Task: estimate the GGA-PBEsol result for tetragonal Mg₂Pb₂Se₅Sn in I4mm, no. 107.
Answer: unit cell volume (Z = 2) 506.1 Å³

Q: What does r2SCAN+rVV10 give for zirconium tin carbide MAX phase?
A: The unit cell volume (Z = 2) is 143.4 Å³.